Simulation summary

r2SCAN meta-GGA gives Nb$_{2}$CAs MAX phase (P6$_{3}$/mmc) an absorption of a small sphere in water (400 to 700 nm) of 14 μm²/μm³ and an absorption of a small sphere in water (700 to 1350 nm) of 4.7 μm²/μm³.